Calculated properties

Within DFT (r2SCAN), K2ZnSiO4 (Pca21) is found to have an energy of the self-trapped hole level above the valence band maximum of 1.82 eV and a self-trapping energy for holes of 0.65 eV.